{"formula": "C12H12Br2N4O3", "sg": "P21", "xc": "r2SCAN+rVV10", "minimum C–Br interatomic distance [Å]": 1.86}
{"formula": "AgTiVO5", "sg": "C2/c", "xc": "DFT (r2SCAN)", "minimum V–O interatomic distance [Å]": 1.71, "minimum Ti–O interatomic distance [Å]": 1.88, "minimum Ag–O interatomic distance [Å]": 2.33}
{"formula": "Cu3Ti2Zr3", "sg": "Immm", "xc": "DFT (r2SCAN)", "minimum Ti–Cu interatomic distance [Å]": 2.62, "minimum Zr–Cu interatomic distance [Å]": 2.79}
{"formula": "GeS2F12", "sg": "Pnnm", "xc": "r2SCAN+rVV10", "minimum S–F interatomic distance [Å]": 1.54, "minimum Ge–F interatomic distance [Å]": 1.80}